DFT results

When substitutional Mg on the Al site (Mg_Al) in orthorhombic Ca3AlP3 in Pnma (Δμ at the growth limit of lowest defect ΔH_f) is calculated with r²SCAN with HSE06 band edges (remark: further charges may be stable), the formation energy with Fermi level in mid gap is 0.19 eV.